L21 ZrNi2In; PBEsol+DMFT; electronic specific heat coefficient C_el/T 10.528 mJ/(mol K²)
orthorhombic Sc3Zr2TiCo6 (space group Cmmm); PBEsol+DMFT; electronic specific heat coefficient C_el/T 50.21 mJ/(mol K²)
MnIrCl6 (space group C2); r2SCAN+U+rVV10; E above hull 0.0 meV per atom; Fermi-level density of states 0.64 per eV per atom; bare Sommerfeld coefficient 12.16 mJ/(mol K²); density ρ 4.17 g/cm3; formation energy per atom including spin-orbit coupling -1.006 eV/atom
tetragonal In2AsP (space group I-42d); r2SCAN+rVV10; vibrational contribution to the entropy at 50 K 21.2 J/(mol K); vibrational contribution to the entropy at 100 K 53.2 J/(mol K); vibrational contribution to the entropy at 200 K 104.4 J/(mol K); vibrational contribution to the entropy at 298 K 140.0 J/(mol K); vibrational contribution to the entropy at 600 K 206.8 J/(mol K); vibrational contribution to the entropy at 1000 K 257.2 J/(mol K)